{"formula": "TaNb6W3", "sg": "P21/m", "xc": "DFT-r2SCAN", "resistivity times mean free path along worst axis [×10⁻¹⁶ Ω m²]": 8.37}
{"formula": "Sr3Au8Sn3", "sg": "Pnnm", "xc": "DFT-r2SCAN", "resistivity times mean free path along worst axis [×10⁻¹⁶ Ω m²]": 57.5}
{"formula": "Sr2Pt4AgIn3", "sg": "P-4m2", "xc": "DFT-r2SCAN", "resistivity times mean free path along worst axis [×10⁻¹⁶ Ω m²]": 20.2}
{"formula": "Ti4ZnGa5", "sg": "P4/m", "xc": "DFT-r2SCAN", "resistivity times mean free path along worst axis [×10⁻¹⁶ Ω m²]": 18.1}
{"formula": "Ba2Zn4Ge3Bi", "sg": "P-4m2", "xc": "DFT-r2SCAN", "resistivity times mean free path along worst axis [×10⁻¹⁶ Ω m²]": 210}
{"formula": "La2Zn15Al2", "sg": "R-3m", "xc": "DFT-r2SCAN", "resistivity times mean free path along worst axis [×10⁻¹⁶ Ω m²]": 25.1}
{"formula": "Sc6As2S", "sg": "C2/m", "xc": "DFT-r2SCAN", "resistivity times mean free path along worst axis [×10⁻¹⁶ Ω m²]": 75.1}
{"formula": "Ca2Pt3Au4", "sg": "Fmmm", "xc": "DFT-r2SCAN", "resistivity times mean free path along worst axis [×10⁻¹⁶ Ω m²]": 24.3}
{"formula": "Sr3Pd4Zn2", "sg": "C2/m", "xc": "DFT-r2SCAN", "resistivity times mean free path along worst axis [×10⁻¹⁶ Ω m²]": 26.4}
{"formula": "Ti4Nb2Mn", "sg": "C2/m", "xc": "DFT-r2SCAN", "resistivity times mean free path along worst axis [×10⁻¹⁶ Ω m²]": 21.3}
{"formula": "Zr5CP3", "sg": "P63/mcm", "xc": "DFT-r2SCAN", "resistivity times mean free path along worst axis [×10⁻¹⁶ Ω m²]": 31.3}
{"formula": "LaRu2AlC", "sg": "Cmcm", "xc": "DFT-r2SCAN", "resistivity times mean free path along worst axis [×10⁻¹⁶ Ω m²]": 28.8}
{"formula": "Zn7Ga5", "sg": "C2/m", "xc": "DFT-r2SCAN", "resistivity times mean free path along worst axis [×10⁻¹⁶ Ω m²]": 14.6}
{"formula": "ScHfRuCu", "sg": "P4mm", "xc": "DFT-r2SCAN", "resistivity times mean free path along worst axis [×10⁻¹⁶ Ω m²]": 12.4}
{"formula": "LaRhPt4", "sg": "Cmmm", "xc": "DFT-r2SCAN", "resistivity times mean free path along worst axis [×10⁻¹⁶ Ω m²]": 18.0}
{"formula": "WMoRhPt", "sg": "Pmmm", "xc": "DFT-r2SCAN", "resistivity times mean free path along worst axis [×10⁻¹⁶ Ω m²]": 12.5}